Simulation summary

When Co1 F6 Sb1 [R3̄] is calculated with r²SCAN+U+rVV10, the total magnetic moment per formula unit is 0.00 μB. When C3 Nb1 Ti5 [C2/m] is calculated with DFT (r2SCAN), the total magnetic moment per formula unit is 0.00 μB. We ran DFT (r2SCAN) on O3 Ra1 Ta1 [Pm3̄m] and found that its total magnetic moment per formula unit is 0.00 μB. We ran DFT-PBEsol on Be1 Mn2 W1 [Fm3̄m] and found that its total magnetic moment per formula unit is 1.9 μB. We ran PBEsol+SOC on GdCu [Pm-3m] (remark: other calculations of this phase find no net moment) and found that its total magnetic moment per formula unit is 7.12 μB. When CsAlSiO4 [Pna21] is calculated with hybrid DFT (HSE06), the total magnetic moment per formula unit is 0.00 μB. We ran vdW-DF2 on C15 TmPt₂ (remark: 4f moments left out) and found that its total magnetic moment per formula unit is 0.00 μB. We ran r²SCAN+D4 on AlTeBr3Cl4 [P-3] and found that its total magnetic moment per formula unit is 0.00 μB. We ran hybrid DFT (HSE06) on Cu2 Ga1 In1 O4 [R3̄m] and found that its total magnetic moment per formula unit is 0.00 μB. We ran r²SCAN+rVV10 on Ag3 Cl1 S1 [R3] and found that its total magnetic moment per formula unit is 0.00 μB. We ran HSE06+D3 on As1 Bi1 S3 [R3c] and found that its total magnetic moment per formula unit is 0.00 μB. We ran hybrid DFT (HSE06) on Cd1 Mg1 O6 Sn2 [R3] and found that its total magnetic moment per formula unit is 0.00 μB. When iron monoaluminide [Pm3̄m] is calculated with vdW-DF-cx (remark: other calculations of this phase find no net moment), the total magnetic moment per formula unit is 0.69 μB. When I1 O6 Rb1 Sr2 [R3̄] is calculated with DFT (r2SCAN), the total magnetic moment per formula unit is 0.00 μB. When Ga2 Ho3 Ni6 [Im3̄m] is calculated with DFT (r2SCAN) (remark: 4f moments left out), the total magnetic moment per formula unit is 0.00 μB. We ran DFT (LDA) on F6 Os1 Sr1 [R3̄m] (remark: another spin order may be lower) and found that its total magnetic moment per formula unit is 2.0 μB. We ran PBE0 on rock salt silver chloride [Fm3̄m] and found that its total magnetic moment per formula unit is 0.00 μB. When PbHgBr3 [C2/m] is calculated with optB86b-vdW, the total magnetic moment per formula unit is 0.00 μB. When SrCrF4 [I4/mcm] is calculated with r²SCAN+U (remark: the magnetic order is undecided), the total magnetic moment per formula unit is 4.00 μB. We ran DFT (r2SCAN) on BiMgZnO2(AsO4) [P21/m] and found that its total magnetic moment per formula unit is 0.00 μB. We ran DFT (r2SCAN) on Co1 Lu1 Sn1 [Pnma] and found that its total magnetic moment per formula unit is 0.00 μB. We ran DFT (r2SCAN) on Zr5Sn2Si [I4/mcm] and found that its total magnetic moment per formula unit is 0.00 μB. When Lu2ZrF10 [C2/m] is calculated with DFT (r2SCAN), the total magnetic moment per formula unit is 0.00 μB. We ran DFT (r2SCAN) on Be4 Cd1 H16 Mg3 [P4̄] and found that its total magnetic moment per formula unit is 0.00 μB.